Q: What does r2SCAN meta-GGA give for MgSb2S4 (C2/m, #12)?
A: The total spin moment is 0.00 μB/formula unit.

Q: What does r2SCAN meta-GGA give for MgHfAu2 (P4/mmm)?
A: The total spin moment is 0.59 μB/formula unit.

Q: What does r2SCAN meta-GGA give for Ti3Si (P42/n)?
A: The total spin moment is 0.00 μB/formula unit.

Q: What does DFT (PBE) give for AlV2O4 (I41/amd, #141)?
A: The total spin moment is 0.00 μB/formula unit.

Q: What does r2SCAN meta-GGA give for CoCeGe2 (Cmcm, #63)?
A: The total spin moment is 0.00 μB/formula unit.

Task: estimate the optB88-vdW result for MnBaF4 (Cmc21, #36) (remark: other calculations of this phase find no net moment).
Answer: total spin moment 5.00 μB/formula unit

Q: What does DFT (PBE) give for Zr9Os8Cl2 (P-4m2)?
A: The total spin moment is 0.00 μB/formula unit.

Q: What does r2SCAN meta-GGA give for Mn6Fe7 (C2/m)?
A: The total spin moment is 21.71 μB/formula unit.

Q: What does r2SCAN meta-GGA give for AgNb3O8 (P21/c)?
A: The total spin moment is 0.00 μB/formula unit.

Task: estimate the r2SCAN+rVV10 result for Cs2AgVS4 (Fddd).
Answer: total spin moment 0.00 μB/formula unit

Q: What does r2SCAN meta-GGA give for Ta3MnN4 (P2/c, #13)?
A: The total spin moment is 0.04 μB/formula unit.

Task: estimate the DFT (PBE) result for MnVP (P4/nmm, #129) (remark: other calculations of this phase find no net moment).
Answer: total spin moment 1.06 μB/formula unit